DFT results

Task: estimate the r2SCAN+rVV10 result for rhombohedral GdBrCl (R3m).
Answer: mass density 5.42 g/cc and cohesive energy Ec 4.56 eV per atom